Cd4 S7 Zn3 (space group Imm2, no. 44), P_{S} (site 4 of 7), substitution level 1/14 by HSE06 → substitution energy 2.75 eV